Computed values

1. alpha-TiNBr (Pmmn): r2SCAN+D4 calculated smallest direct gap 0.90 eV